DFT results

| compound | space group | functional | number of interstitial electrons per formula unit |
|---|---|---|---|
| Sc5Ga2Al | I4/mcm | DFT (r2SCAN) | 0.04 |
| Rb4PuO4 | C2/m | r2SCAN+rVV10 | 0.22 |
| Mg14MnCu | P-6m2 | DFT (r2SCAN) | 1.57 |
| Sr3InN | C2/m | r2SCAN+rVV10 | 0.13 |
| Ba3PdIn | C2/m | DFT (r2SCAN) | 0.08 |
| Sr5CrN5 | C2/m | DFT (r2SCAN) | 0.42 |
| Sr7Au3 | P63mc | DFT (r2SCAN) | 0.06 |
| LaMg4Co | Pmma | DFT (r2SCAN) | 0.31 |
| Hf4NiCu | P4/mmm | DFT (r2SCAN) | 0.38 |
| Ba5MnN5 | C2/m | DFT (r2SCAN) | 0.19 |
| Ba6InSn2 | Immm | DFT (r2SCAN) | 0.46 |
| Sc7P3 | P63mc | DFT (r2SCAN) | 0.22 |